Simulation summary

Task: estimate the r2SCAN+rVV10 result for Y2FeMoCSi2 in #8.
Answer: volume of the conventional unit cell (14 atoms) 229.2 Å³

Q: What does LAK give for K4Si23 in #223?
A: The volume of the conventional unit cell (54 atoms) is 1095 Å³ and the volume per atom is 20.28 Å³.

Task: estimate the PBEsol result for Hf2GeSiTe2 in #115.
Answer: volume of the conventional unit cell 125.9 Å³ and number of formula units Z 1

Q: What does BLYP give for CrB-type CaSi in Cmcm?
A: The volume of the conventional unit cell (Z = 4) is 196.7 Å³.

Task: estimate the PET-MAD-S 1.6 (machine-learned potential) result for Cu2InGaSe4 in #121.
Answer: volume of the conventional unit cell 370.5 Å³ and number of formula units Z 2

Q: What does optB88-vdW give for Rb2AuCuSe2 in #12?
A: The volume of the conventional unit cell is 413.0 Å³ and the number of atoms in the cell is 12.

Q: What does PET-OMat-S (machine-learned potential) give for ScGaZnO4 in #160?
A: The volume of the conventional unit cell (hexagonal axes, Z = 3) is 245.7 Å³ and the volume per atom is 11.70 Å³.

Task: estimate the r2SCAN result for Cu6AlSn in #187.
Answer: volume of the conventional unit cell 104.6 Å³, number of formula units Z 1 and volume per atom 13.08 Å³

Q: What does PET-OMat-S (machine-learned potential) give for CoSb2 in #58?
A: The volume of the conventional unit cell (6 atoms) is 122.8 Å³ and the volume per atom is 20.46 Å³.

Task: estimate the HSEsol result for YAgSn2Se4 in #12.
Answer: volume of the conventional unit cell 410.1 Å³ and number of formula units Z 2

Q: What does r2SCAN give for LaMgH5 in #63?
A: The volume of the conventional unit cell (Z = 4) is 276.4 Å³ and the volume per atom is 9.870 Å³.

Task: estimate the r2SCAN result for ordered Mg0.75Zn0.25S in #215.
Answer: volume of the conventional unit cell (8 atoms) 174.5 Å³

Q: What does r2SCAN+U give for TlCoPO4 in #4?
A: The volume of the conventional unit cell is 424.5 Å³ and the number of formula units Z is 4.

Q: What does r2SCAN+rVV10 give for CuZn3InS5 in #20?
A: The volume of the conventional unit cell (Z = 4) is 798.8 Å³ and the volume per atom is 19.97 Å³.

Q: What does PBEsol give for L12 Ti3Al in Pm-3m?
A: The volume of the conventional unit cell is 64.02 Å³ and the number of formula units Z is 1.

Q: What does r2SCAN give for IrRh2Sn in I4/mmm?
A: The volume of the conventional unit cell is 122.3 Å³ and the number of atoms in the cell is 8.